Crystal, Space group, Case, Method, Remark, Result
ReNa3Rb2O6, "C2/m, no. 12", Mo_Re defect, HSE06 hybrid DFT, further charges may be stable, charge-state transition level (+/0) referenced to the VBM 1.70 eV; charge-state transition level (+/0) under the CBM 1.84 eV; charge-state transition level (0/-) referenced to the VBM 1.72 eV; charge-state transition level (0/-) under the CBM 1.82 eV
Sn7Ti3O20, "Cmmm, no. 65", "Cl_O defect, Wyck. 8o, x/a = 0.2, y/b = 0, z/c = 0.3", HSE06 hybrid DFT, further charges may be stable, charge-state transition level (+/0) referenced to the VBM 3.16 eV; charge-state transition level (+/0) under the CBM 0.54 eV
monoclinic ZrO2, P21/c, interstitial Co, r²SCAN with HSE06 band edges, -, charge-state transition level (4+/3+) referenced to the VBM 0.30 eV; charge-state transition level (4+/3+) under the CBM 4.91 eV; charge-state transition level (3+/2+) referenced to the VBM 1.36 eV; charge-state transition level (3+/2+) under the CBM 3.84 eV; charge-state transition level (2+/+) referenced to the VBM 3.06 eV; charge-state transition level (2+/+) under the CBM 2.15 eV
alpha-AgSbS2, C2/c, interstitial S, r²SCAN with HSE06 band edges, -, charge-state transition level (2+/0) referenced to the VBM 0.42 eV; charge-state transition level (2+/0) under the CBM 1.70 eV; charge-state transition level (0/2-) referenced to the VBM 1.53 eV; charge-state transition level (0/2-) under the CBM 0.59 eV
stannite CCdTS, -, Va_Cd defect, r²SCAN with HSE06 band edges, further charges may be stable, charge-state transition level (0/-) referenced to the VBM 0.08 eV; charge-state transition level (0/-) under the CBM 0.98 eV; charge-state transition level (-/2-) referenced to the VBM 0.35 eV; charge-state transition level (-/2-) under the CBM 0.72 eV
orthorhombic perovskite TmLaO3, -, La_i defect, DD-RSH-CAM, further charges may be stable; 4f levels left out, charge-state transition level (3+/+) referenced to the VBM 5.22 eV; charge-state transition level (3+/+) under the CBM 2.53 eV; charge-state transition level (+/0) referenced to the VBM 5.31 eV; charge-state transition level (+/0) under the CBM 2.44 eV; charge-state transition level (0/-) referenced to the VBM 5.50 eV; charge-state transition level (0/-) under the CBM 2.25 eV
beta-silicon nitride, "P6_3/m, no. 176", (B_Si–Mg_Si) defect complex, HSE06 hybrid DFT, the host may rearrange around B_Si–Mg_Si(+1), charge-state transition level (+/0) referenced to the VBM 0.19 eV; charge-state transition level (+/0) under the CBM 5.59 eV
BaAl2P4O14, "P-1, no. 2", H_i defect, HSE06 hybrid DFT, -, charge-state transition level (+/-) referenced to the VBM 4.32 eV; charge-state transition level (+/-) under the CBM 3.16 eV
BeCd3S4, "P-43m, no. 215", H_i defect, DD-RSH-CAM, -, charge-state transition level (+/-) referenced to the VBM 2.59 eV; charge-state transition level (+/-) under the CBM 0.71 eV
SrTiO3, P4mm, Li on Sr's site, r²SCAN with HSE06 band edges, "By its imaginary polar vibration the perfect crystal would distort at 0 K, and these numbers are for the undistorted form", charge-state transition level (+/-) referenced to the VBM 0.41 eV; charge-state transition level (+/-) under the CBM 2.95 eV
In6Se7, "P2_1/m, no. 11", "Va_In defect, on the 2e position, fractional coordinates 0.47, 0.25, 0.77", HSE06 hybrid DFT, -, charge-state transition level (0/-) referenced to the VBM 0.00 eV; charge-state transition level (0/-) under the CBM 0.31 eV
MgCaBaSbP, "Cmc2_1, no. 36", O_P defect, r²SCAN+rVV10 with HSE06 band edges, -, charge-state transition level (+/0) referenced to the VBM 0.91 eV; charge-state transition level (+/0) under the CBM 0.39 eV